Formula & Space group & Functional & Result \\
\hline
Tl3PaV2S6 & C2/m & r2SCAN & volume of the unit cell 549.4 Å³; number of atoms in the cell 24 \\
VPd7 & I4/mmm & HISS & unit cell volume 232.5 Å³; number of formula units Z 2 \\